{"compound": "3C-silicon carbide", "space_group": "F4̄3m, no. 216", "system": "P_C defect, 12.5% P", "method": "PBE", "lattice parameter along the a axis [Å]": 4.486, "average bond length at the dopant site (4 nearest neighbors) [Å]": 2.178, "change in average atomic volume [%]": 7.476}
{"compound": "tetragonal TaRhCo₂", "space_group": "P4/mmm, no. 123", "method": "PBEsol", "lattice parameter along the a axis [Å]": 3.704, "cell parameter along the c axis [Å]": 3.648, "density ρ [g/cc]": 13.33, "average nearest-neighbor distance [Å]": 2.599}
{"compound": "M-yttrium tantalate", "space_group": "C2/c, no. 15", "system": "Sc_Y defect, 1 in 4", "method": "PBE", "lattice parameter along the a axis [Å]": 6.968, "lattice constant b [Å]": 10.98, "cell parameter along the c axis [Å]": 5.063, "average bond length at the dopant site (8 nearest neighbors) [Å]": 2.304, "change in average atomic volume [%]": -2.497}
{"compound": "1T-titanium diselenide", "system": "under -3.6% of biaxial strain in the (0001) plane", "measured": "unstrained TiSe2 (CdI2 type, P-3m1): a = 3.53, c = 6 Å", "method": "PBE+D3(BJ)", "lattice parameter along the a axis [Å]": 3.357, "cell parameter along the c axis [Å]": 5.980}
{"compound": "AlB2-type vanadium diboride", "measured": "a = 2.998, c = 3.056 Å (C32, V-rich), density 5.1 g/cm³ (hexagonal, X-ray)", "method": "PBEsol", "lattice parameter along the a axis [Å]": 2.983, "cell parameter along the c axis [Å]": 2.989, "density ρ [g/cc]": 5.232, "average nearest-neighbor distance [Å]": 1.908}
{"compound": "orthorhombic SiGe", "space_group": "Imm2, no. 44", "method": "r2SCAN", "lattice parameter along the a axis [Å]": 3.919, "lattice constant b [Å]": 6.778, "cell parameter along the c axis [Å]": 6.786, "density ρ [g/cc]": 3.711, "average nearest-neighbor distance [Å]": 2.379}
{"compound": "trigonal In₅AlP₅As", "space_group": "P3m1, no. 156", "system": "Cd_Al defect, 1 in 4", "method": "PBEsol", "lattice parameter along the a axis [Å]": 4.138, "cell parameter along the c axis [Å]": 20.32, "average bond length at the dopant site (4 nearest neighbors) [Å]": 2.559, "change in average atomic volume [%]": 0.631}
{"compound": "iron(II) bromide", "system": "ultrathin sheet", "method": "r2SCAN+rVV10", "lattice parameter along the a axis [Å]": 3.701, "average nearest-neighbor distance [Å]": 2.605, "distance between the outermost atomic planes [Å]": 2.982}